Simulation summary

DFT (r2SCAN) gives a (011)-oriented monoclinic NiPtGeSi surface in P21/m (slab: large) an adsorption energy of H2O by r2SCAN of -0.63 eV, an adsorption energy of NH3 by r2SCAN of -1.20 eV and an adsorption energy of H2O less that of NH3 by r2SCAN of 0.57 eV.